DFT results

crystal, symmetry, functional, remark, result
InNbB2O6, Pmn21, r2SCAN shifted to the HSE06 gap, -, "index of refraction for a-polarized light (589 nm) 2.05; b-axis refractive index at 589 nm 2.14; n (E ∥ c, λ = 589 nm) 2.01"
Ba2Cu3O4F2, I4/mmm, DFT-r2SCAN, -, per-axis rms displacement of Ba atoms from equilibrium at 0 K 0.040 Å; per-axis rms displacement of Cu atoms from equilibrium at 0 K 0.042 Å; per-axis rms displacement of O atoms from equilibrium at 0 K 0.065 Å; per-axis rms displacement of F atoms from equilibrium at 0 K 0.078 Å
ZrCuZn2, Cmcm, DFT-r2SCAN, -, reflectivity for light of wavelength 450 nm 56 %; reflectivity for light of wavelength 550 nm 58 %; reflectivity for light of wavelength 633 nm 55 %; reflectivity for light of wavelength 650 nm 55 %
C5H13ClN2O2S, P21/m, r2SCAN+rVV10, -, energy above the convex hull 175 meV atom⁻¹; cohesive energy of the solid 4.06 eV atom⁻¹; mass density 1.59 g/cc
SnW3Se5Te3, P3m1, r2SCAN+rVV10, -, V/N 24.5 Å³ per atom
CaTaIr2Al, I-4m2, DFT-HSE06, -, incompressibility 147 GPa
Sr2CuAgP2, P-6m2, DFT-r2SCAN, -, VB1–VB2 splitting 0.00 eV
TlGaSi3O8, P-1, DFT-r2SCAN, -, ΔEf -2.62 eV atom⁻¹
Ba6P3S, P21/c, r2SCAN+rVV10, -, ρλ along the worst axis 161 ×10⁻¹⁶ Ω m²; transport spin polarization Pt 77 %
amorphous La81Al19 oxide, -, r2SCAN+rVV10, a learned potential made the glass; this method failed its lab check; its conductivities tend to be low, κAF at 600 K 0.800 W/mK
CoNi7, Fm-3m, DFT-r2SCAN, -, scattering efficiency per unit path length and solid angle of the strongest Raman peak 0 ×10⁻⁹ per cm per sr; Raman efficiency (total) 0 ×10⁻⁹ per cm per sr
K2BaPuF8, I-4m2, DFT-r2SCAN, -, electron density-of-states effective mass 28 mₑ; conduction band effective density of states Nc at 300 K 3.7e+21 per cm³; spacing of the two lowest conduction bands in the spin channel of the CBM 0.00 eV; separation between Ec↑ and Ec↓ 1.10 eV; hole eff. mass 49 mₑ; valence band DOS mass 18 mₑ